crystal  space group  method  remark  result  measured
orthorhombic MoZr  Imma, #74  r2SCAN  -  E_hull 84 meV atom⁻¹; cohesive energy per atom 5.67 eV/atom; density of states at the Fermi energy 0.91 per eV per atom; Sommerfeld parameter γ from the bare DOS at E_F 4.32 mJ/(mol K²); mass per unit volume 8.24 g/cm^3  -
rhombohedral HgBr2  R-3m, #166  r²SCAN+rVV10, harmonic, at constant volume  -  C_v (r2SCAN, harmonic, T = 298 K) 73.5 J/(mol K)  HgBr2 (Cmc21): heat capacity = 75.3 J/(mol K) (298 K)
hexagonal Al2Pt4ScY  P-6m2, #187  r2SCAN  -  E_hull 23 meV atom⁻¹; cohesive energy per atom 6.01 eV/atom; density of states at the Fermi energy 0.49 per eV per atom; Sommerfeld parameter γ from the bare DOS at E_F 9.20 mJ/(mol K²); mass per unit volume 11.28 g/cm^3; heat of formation with spin-orbit effects included -1.227 eV/atom  -
a-HfTaSiOx (Hf:Ta:Si = 62:22:16)  -  r²SCAN+rVV10  a learned potential made the glass  phonon entropy S_ph (T = 300 K) 2.33 k_B per atom; vibrational zero-point energy 74.3 meV atom⁻¹  -